r²SCAN with HSE06 band edges run on Rb2Li14Pb3O14 (Immm, #71), Cr_Li, 8l Wyckoff site, x = 0, y = 0.35, z = 0.27 (remark: further charges may be stable) finished: (+/0) charge transition level above the VBM = 2.72 eV, (+/0) charge transition level below the CBM = 0.71 eV
r²SCAN with HSE06 band edges run on B-Ta2O5 (C2/c), interstitial O finished: (2+/0) charge transition level above the VBM = 1.31 eV, (2+/0) charge transition level below the CBM = 3.38 eV, (0/2-) charge transition level above the VBM = 2.60 eV, (0/2-) charge transition level below the CBM = 2.10 eV